Calculated properties

[r2SCAN] Ga3AlP4 in P-43m, (210) surface, ending in half a plane of GaAl over 2 P: depth of empty surface states below the conduction band minimum = 0.53 eV, direction-averaged surface stress (tensile positive) = 1.4 N/m
[r2SCAN+U] Fe3NbV2(PO4)6 in R3: number of 3d electrons per iron atom in filled states = 5.6, occupied Fe 3d band center relative to the valence band maximum = -7.48 eV, number of 4d electrons per niobium atom in filled states = 2.5, occupied Nb 4d band center relative to the valence band maximum = -6.97 eV, number of 3d electrons per vanadium atom in filled states = 3.4, occupied V 3d band center relative to the valence band maximum = -0.87 eV
[r2SCAN] Ba2Ir7O18 in P-1: elastic constant C45 = 7.4 GPa, elastic constant C46 = -10.0 GPa, elastic constant C56 = 7.6 GPa
[PET-OMat-S (machine-learned potential)] Pd2P (111) in Fm-3m, 9.8 Å thick: E_surf = 0.58 J m⁻²
[r2SCAN+rVV10 with HSE06 band edges] ZrS2 in P63mc, S vacancy, site 2a at 0 0 0.12, in the growth that favours it most (remark: further charges may be stable): energy of formation for net charge +2 with the electron chemical potential at the VBM = -0.44 eV
[r2SCAN+rVV10] Ba2CaP2 in P21/c, at 600 kelvin: heat-carrier mean free path (median) = 8.4 nm, median speed of heat-carrying phonons = 1.7 km s⁻¹, median τ of heat-carrying phonons = 4.7 ps
[r2SCAN] PrMo6Se8 Chevrel phase: number of 5d electrons per praseodymium atom in filled states = 1.8, number of 4d electrons per molybdenum atom in filled states = 5.2, EF-referenced center of mass of the occupied Mo 4d partial DOS = -2.45 eV, number of 4p electrons per selenium atom in filled states = 4.4, EF-referenced center of mass of the occupied Se 4p partial DOS = -3.53 eV
[r2SCAN] Hf3CdB4 in P3m1: G = 115.8 GPa, Young's modulus = 283 GPa
[r2SCAN] La2Pd4AuAs3 in P-4m2: ε′(633 nm) = 3.0, imaginary part of the dielectric function at 633 nm = 13
[r2SCAN] Y3RhPt in P21/c: E_f = -0.93 eV per atom
[r2SCAN+rVV10] Sr2MgAu3Sb4 in P-4m2: density of states at the Fermi energy including spin-orbit interaction = 0.14 per eV per atom
[r2SCAN+rVV10] Mg2GeBi in R3m: electric field gradient Vzz at Ge = 12.7 ×10²¹ V/m², ηQ(Ge) = 0.00, magnitude of CQ(Ge) = 60.2 MHz, highest zero-field quadrupole resonance frequency of the Ge nuclei = 10.0 MHz, electric field gradient Vzz at Bi = 28.6 ×10²¹ V/m², ηQ(Bi) = 0.00
[r2SCAN+rVV10 and r2SCAN] In3AsSe3 in Cm: elastic constant C44 = 21.5 GPa, elastic constant C55 = 14.0 GPa, elastic constant C66 = 10.9 GPa, elastic constant C15 = 0.3 GPa, elastic constant C25 = 3.0 GPa, elastic constant C35 = -9.3 GPa
[r2SCAN with HSE06 band edges] beta-AlF3, substitutional O on the F site, crystallographic site 4c, frac. coords. [0, 0.03, 0.25]: zero-phonon line (ZPL) for electron capture at q = 0 = 5.15 eV, Franck–Condon shift for electron capture at charge 0 = 1.91 eV, mean phonon energy Eph for capture of an electron by the 0 charge state = 73 meV, Huang–Rhys factor S (lower bound, electron capture, q = 0) = 26.3, vertical emission energy for radiative electron capture by the 0 state = 3.24 eV
[r2SCAN] AuIn2S in R-3m: electric field gradient Vzz at In = -1.89 ×10²¹ V/m², ηQ(In) = 0.00, magnitude of CQ(In) = 35.3 MHz, highest zero-field quadrupole resonance frequency of the In nuclei = 5.88 MHz, electric field gradient Vzz at S = 0.90 ×10²¹ V/m², ηQ(S) = 0.00
[HSE06] CaTi2Ga4 in I4/mmm: incompressibility = 89 GPa
[r2SCAN] Ca3Pd2P4 in C2/m: DOS(EF) = 0.34 per eV per atom
[HSEsol] rock-salt ZnO in Fm-3m, -1% uniaxial strain along [111] (remark: doubtful): mh* (harmonic average over directions) = 0.730 m_0 [observed: unstrained ZnO (wurtzite, P63mc): hole mass 0.59 m_e]
[r2SCAN] GeNb(PO4)3 in R3c: number of 4s electrons per germanium atom in filled states = 0.5, occupied Ge 4s band center relative to the valence band maximum = -9.98 eV, number of 4p electrons per germanium atom in filled states = 1.0, occupied Ge 4p band center relative to the valence band maximum = -6.74 eV, number of 4d electrons per niobium atom in filled states = 2.5, occupied Nb 4d band center relative to the valence band maximum = -4.69 eV
[r2SCAN] Hf3Al2 in P42/mnm: DOS(EF) = 0.92 per eV per atom
[r2SCAN] monoclinic HfO2 in P21/c, at 600 kelvin: force from third-order IFCs as % of that from second-order IFCs at classical thermal displacements = 17, percentage of the inverse lifetime of heat-carrying phonons due to four-phonon collisions = 7, percentage of lattice thermal conductivity from wave-like tunnelling = 10
[r2SCAN] Sc2MgAl in P4/mmm: bare intraband plasma frequency ħω_p = 4.07 eV, lowest principal unscreened plasma frequency = 4.01 eV, position of the lowest plasmon resonance = 13.19 eV, quasi-static Q_LSPR (−ε1/ε2) at 633 nm = 0.08, solar energy absorption of an opaque layer = 45 %, light transmittance τv of a 10 nm layer = 23 %
[HSE06] RbBaAlH6 in F-43m: calculated minimum vertical gap between the valence and conduction bands = 4.19 eV, bandgap calculated with spin–orbit coupling (SOC) = 3.94 eV
[r2SCAN+D4] Ge5Si7As2 in P3m1, temperature: 300: LTC in the direction of easiest heat flow at 300 K from the phonon Boltzmann equation at the r2SCAN level = 67.04 W/(m·K), directionally averaged lattice thermal conductivity κl at 300 K for a monoisotopic composition (Peierls–Boltzmann equation, r2SCAN) = 54.65 W/(m·K), four-phonon (4ph) share of scattering among the phonons responsible for heat transport at 300 K from the Peierls–Boltzmann equation in r2SCAN = 7.4 %, cutoff MFP giving half of the total lattice thermal conductivity at 300 K by the BTE with the r2SCAN meta-GGA = 271.6 nm, lattice thermal conductivity along the a axis at 300 K from the Boltzmann transport equation with r2SCAN = 67.04 W/(m·K), r2SCAN lattice thermal conductivity κL in the b direction at 300 K from the phonon Boltzmann equation = 67.04 W/(m·K)
[r2SCAN] NbRu3RhAl3 in Amm2: EPC constant λ = 0.173, electronic mean free path at T = 300 K = 14.72 nm
[r2SCAN] Ta6RuGa in Pm-3: imaginary dielectric function ε2 (interband only) at 3 eV = 19, imaginary dielectric function ε2 (interband only) at 5 eV = 11
[HSE06] YbMgNiH4 in P213: electronic contribution to the dielectric constant = 7.13, n = 2.67, birefringence δ = 0.000, sub-gap reflectivity R = 0.207, electronic polarizability = 11.6 Å³ per formula unit
[r2SCAN] Ba3Fe2O5Te in P4/mmm: minimum iron–oxygen bond distance d_min = 1.87 Å, minimum barium–oxygen bond distance d_min = 2.70 Å, minimum barium–tellurium bond distance d_min = 3.53 Å
[HSE06] Rb2MgTe2 in Ibam: calculated energy band gap = 3.10 eV
[HSE06] RbK2InCl4 in P2/m: calculated minimum vertical gap between the valence and conduction bands = 4.37 eV, bandgap calculated with spin–orbit coupling (SOC) = 4.25 eV
[r2SCANh] PbLu15Bi15PdO48 in R3: bandgap calculated with spin–orbit coupling (SOC) = 2.85 eV, crystal density = 9.37 g cm⁻³
[r2SCAN+rVV10] Hf–La–Al–Y–O glass (12.4 at.% Hf, 9.8 at.% La, 9 at.% Al, 6.4 at.% Y and 62.5 at.% O) (remark: a learned potential made the glass): volumetric mass density = 6.58 g cm⁻³